First-principles data

Q: What does r2SCAN+rVV10 give for Li<sub>3</sub>AgPb<sub>2</sub>Te<sub>4</sub> (P3m1, no. 156)?
A: The mean atomic volume is 27.6 Å³/atom.

Q: What does optB88-vdW give for AgSn (Cmcm)?
A: The mean atomic volume is 22.7 Å³/atom.